DFT results

[SCAN+rVV10] Pt2Ag (I4/mmm): unit-cell volume = 92.12 Å³, number of formula units Z = 2
[PBE] BaMnSb2 (I4/mmm) (remark: not the ground state): unit-cell volume (16 atoms) = 495.1 Å³